Computed values

DFT (r2SCAN) predicts that Mg₂Cu₃In [P6₃/mmc] has a Cu 3d PDOS at EF (states/eV/Cu atom) of 0.081, an In 5s PDOS at EF (states/eV/In atom) of 0.064 and an In 5p PDOS at EF (states/eV/In atom) of 0.57.
hybrid DFT (HSE06) predicts that Cs2PbCl4Br2 [I4/mmm] (on the lattice of Cs2GeCl4Br2) has a computed bandgap energy of 2.06 eV.
HSE06+D3 gives Zr5SSe9 [P3m1] (at 4.5 GPa) a computed bandgap energy of 0.41 eV.
r²SCAN+rVV10 predicts that WMoTe2Se2 [P3m1] has an E above hull of 52 meV per atom, a cohesive energy of 4.54 eV atom⁻¹, a density of 8.31 g/cm^3 and an E_form (SOC) of -0.391 eV atom⁻¹.
DFT (r2SCAN) predicts that V₆FeCo [Pm-3] has a L* value of 86, an a* of -1, a color parameter b* of 4 and a chroma C* of 4.
DFT (r2SCAN) gives Zr₅Sb₃As [P6₃/mcm] an interband imaginary permittivity ε″ at 0.5 eV of 54, an interband imaginary permittivity ε″ at 0.75 eV of 44, an interband imaginary permittivity ε″ at 1 eV of 38, an interband imaginary permittivity ε″ at 1.25 eV of 41, an interband imaginary permittivity ε″ at 1.5 eV of 32 and an interband imaginary permittivity ε″ at 2 eV of 16.
DFT (r2SCAN) gives NbCr2 on ZnS(001) an interfacial energy γ of 0.64 J/m2.
r²SCAN+rVV10 gives C₁₈H₁₅ClO₄ [P2₁] a ΔHf of -0.21 eV atom⁻¹.
r²SCAN+rVV10 gives K₂PrCl₅ [Pnma] a bulk modulus B0 of 24 GPa.
DFT (r2SCAN) predicts that MnCu3 [I4/mmm] has a ρλ along the worst axis of 10.7 ×10⁻¹⁶ Ω m² and a degree of transport spin polarisation of 52 %.
r²SCAN with HSE06 band edges gives interstitial Se in orthorhombic BaCu₂Se₂ (remark: further charges may be stable) a (2-/0) transition level above the valence band of 1.56 eV and a (2-/0) transition level below the conduction band of 0.13 eV.
DFT (r2SCAN) predicts that thulium orthoniobate [C2/c] (at 600 K) has a lattice thermal conductivity along the a axis within a single 100 nm grain of 2.6 W/mK, a phonon thermal conductivity in the b direction inside one 100 nm grain of 2.1 W/mK and a lattice contribution to the thermal conductivity along c within one grain of size 100 nm of 2.6 W/mK.
DFT (r2SCAN) predicts that Sr₄F₉ [I4/mmm] has a dE_g/dP of -2.9 meV/GPa, a computed change in band gap per unit volumetric strain of 0.21 eV, a computed V(∂Eg^dir/∂V) of 0.06 eV, a volume scaling exponent of the magnetic moment of 0.04 and a bulk modulus under hydrostatic loading of 73.9 GPa.
r²SCAN+SOC gives a Mg atom occupying a Ti lattice site in TiTa₅Al₂C₄ [P3m1] (1 in 4) (remark: doubtful: it includes the strain energy of another functional's geometry) a ΔE_sub of 2.34 eV.
r²SCAN with spin–orbit coupling gives Pb₃Ti₂O₇ [I4/mmm] a 900 K thermoelectric power (TEP) without doping of 114 μV K⁻¹.
DFT (r2SCAN) predicts that BaMgAgAl₂ [Imm2] has a rigidity modulus of 27.0 GPa, a Young's modulus of elasticity of 68.2 GPa, a lateral contraction ratio ν of 0.26, a density of 4.29 g/cm^3, a bulk modulus under hydrostatic loading of 48.0 GPa and an AU of 0.49.
DFT (r2SCAN) predicts that the TiRh₃/InGaP₂ (110) interface has an interfacial energy γ of 0.03 J/m2.
TM gives Bi₅GeS₅ [C2/m] (remark: doubtful: it includes the strain energy of another functional's geometry) a ΔHf of -0.23 eV atom⁻¹.
r²SCAN+rVV10 predicts that Na2Sn3Te6 [C2/m] has a Sn 5s PDOS at EF (states/eV/Sn atom) of 0.38, a Sn 5p PDOS at EF (states/eV/Sn atom) of 0.038, a Te 5s PDOS at EF (states/eV/Te atom) of 0.006 and a Te 5p PDOS at EF (states/eV/Te atom) of 0.47.
DD-r²SCANH gives Cs₂Ca₂AsBi [P4mm] a computed bandgap energy of 2.22 eV.
r²SCAN with HSE06 band edges predicts that interstitial O in MgSn₂O₅ [Cmcm] (in the growth that favours it most) has a formation energy in the +2 charge state with the Fermi level at the valence band maximum of 0.72 eV, a formation energy in the +1 charge state with the Fermi level at the valence band maximum of 1.50 eV, a formation energy in the 0 charge state with the Fermi level at the valence band maximum of 2.59 eV, a formation energy in the -1 charge state with the Fermi level at the valence band maximum of 5.72 eV and a formation energy in the -2 charge state with the Fermi level at the valence band maximum of 8.48 eV.
r²SCAN+U gives Y₂CrRuO₇ [Imma] a volume scaling exponent of the magnetic moment of 0.68 and a bulk modulus under hydrostatic loading of 194 GPa.
r²SCAN+rVV10 predicts that K₆HgS₄ [P6₃mc] has an elastic constant C11 of 44.2 GPa, an elastic constant C12 of 22.1 GPa, an elastic constant C13 of 17.7 GPa, an elastic constant C33 of 29.1 GPa and an elastic constant C44 of 11.2 GPa.
hybrid DFT (HSE06) gives the complex formed by a S atom occupying an O lattice site and Cu at an interstitial site in α-quartz silicon(IV) oxide (remark: the host may rearrange around S_O–Cu_i(-1)) a (-/+) transition level above the valence band of 5.80 eV and a (-/+) transition level below the conduction band of 1.98 eV.
rVV10 gives WSTe [P2/m] a mean atomic volume of 22.1 A^3/atom.
DFT (r2SCAN) predicts that Mn₃FeS₄ [P-43m] has a net magnetization of 0.066 T.
r²SCAN+rVV10 gives LaZn (100) on top of NdNbO₄ (110) (remark: this method failed a lab check: work of separation) an interfacial work of separation of 1.46 J/m2.
DFT (r2SCAN) gives Sm₉Ga₄ [I4/m] (remark: metallic, and in good metals electrons carry most of the heat) an electronic thermal conductivity LσT at 300 K (Wiedemann–Franz) of 3.3 W/mK, a B/G ratio of 1.96, a longitudinal wave speed cL of 3.38 km/s, a transverse wave speed cT of 1.86 km/s, an average speed of sound of 2.07 km/s, a Debye temperature TD of 204 K and a minimum lattice thermal conductivity of 0.43 W/mK.
DFT (r2SCAN) predicts that Y₃CuZn [Cmcm] has a volume scaling exponent of the magnetic moment of -0.40 and a bulk modulus under hydrostatic loading of 59.3 GPa.
r²SCAN+rVV10 predicts that non-crystalline Zn₀.₄₂Ga₀.₂₉Ge₀.₂₉O₁.₄₃₅ (remark: a learned potential made the glass) has a harmonic phonon specific heat at 500 K of 0.587 J/(g K) and a harmonic phonon specific heat at 600 K of 0.607 J/(g K).
hybrid DFT (HSE06) gives Cr on Ta's site in amorphous Ta2O5 (mean over sites) (remark: this method failed its lab check; a learned potential made the glass) a (0/+) donor level above the valence band of 1.46 eV, a (0/+) donor level below the conduction band of 3.42 eV, a (-/0) acceptor level above the valence band of 1.92 eV, a (-/0) acceptor level below the conduction band of 2.97 eV, a (2-/-) double acceptor level above the valence band of 2.28 eV and a (2-/-) double acceptor level below the conduction band of 2.60 eV.
r²SCAN with spin–orbit coupling predicts that conduction electrons in Ba₂ZnMoO₆ [Fm-3m] has a thermopower S with 1e+18 carriers/cm³ at 600 K of -742 μV K⁻¹, a thermopower S with 1e+19 carriers/cm³ at 600 K of -544 μV K⁻¹, a thermopower S with 1e+20 carriers/cm³ at 600 K of -346 μV K⁻¹ and a thermopower S with 1e+21 carriers/cm³ at 600 K of -159 μV K⁻¹.